Formula & Symmetry & Functional & Absorption of a small sphere in water (400 to 700 nm) [μm²/μm³] & Absorption of a small sphere in water (700 to 1350 nm) [μm²/μm³] \\
\hline
tetragonal Ir-Pd-Pt compound IrPdPt6 & P4/mmm & r2SCAN meta-GGA & 9.9 & 1.8 \\
rhombohedral ordered Mg0.5Zn0.5ZrRh2 & R-3m & r2SCAN meta-GGA & 15 & 4.9 \\
hexagonal Hf-Fe-Ir compound Hf2Fe3Ir & P6_3/mmc & r2SCAN meta-GGA & 12 & 3.5 \\
orthorhombic La-Pd-Sn compound LaPdSn & Pnma & r2SCAN meta-GGA & 17 & 7.2 \\
rhombohedral Sb4As3 & R-3m & r²SCAN+rVV10 & 8.0 & 2.6 \\
tetragonal Ba-Ca-Zn compound BaCaZn & P4/nmm & r²SCAN+rVV10 & 41 & 6.0 \\
monoclinic vanadium chromium carbide (V2Cr2C3) & C2/m & r2SCAN meta-GGA & 13 & 4.7 \\
hexagonal Y-Pt-In-Sn compound Y3PtIn3Sn2 & P-62m & r2SCAN meta-GGA & 11 & 4.4 \\
hexagonal lutetium manganese gallium silicide (Lu3Mn3Ga2Si) & P-62m & r2SCAN meta-GGA & 18 & 4.6 \\
orthorhombic Mg-Ni-Pt compound Mg2NiPt & Cmmm & r2SCAN meta-GGA & 21 & 4.7 \\
rhombohedral Cu-Au-Al compound CuAu12Al6 & R-3 & r2SCAN meta-GGA & 15 & 2.9 \\
tetragonal Ba-Y-Pt compound BaYPt & P4/nmm & r2SCAN meta-GGA & 24 & 6.8 \\
Y2Ru3Si & P63/mmc & r2SCAN meta-GGA & 14 & 4.1 \\
monoclinic Sc2Po3 & C2/m & r²SCAN+rVV10 & 13 & 1.9 \\
tetragonal V-Fe compound VFe8 & I4/mmm & r2SCAN meta-GGA & 12 & 5.1 \\
AuGaGe & F-43m & r2SCAN meta-GGA & 11 & 4.6 \\
tetragonal scandium magnesium antimonide (ScMg2Sb) & P4/mmm & r2SCAN meta-GGA & 16 & 8.4 \\
orthorhombic holmium ruthenium germanide (Ho3Ru2Ge3) & Cmcm & r2SCAN meta-GGA & 14 & 5.3 \\
tetragonal scandium iron silver carbide (Sc2FeAgC) & P4/mmm & r2SCAN meta-GGA & 19 & 8.8 \\
rhombohedral NiTeS2 & R-3m & r2SCAN meta-GGA & 24 & 5.9 \\
cubic Cu-Au-Be compound CuAuBe4 & F-43m & r2SCAN meta-GGA & 16 & 7.3 \\
tetragonal yttrium ruthenium gold carbide (Y2RuAuC) & P4/mmm & r2SCAN meta-GGA & 20 & 7.9 \\
CaPd3Cu2 & P6/mmm & r2SCAN meta-GGA & 18 & 4.2 \\
tetragonal palladium silver antimonide (Pd5AgSb) & P4/mmm & r2SCAN meta-GGA & 19 & 5.5 \\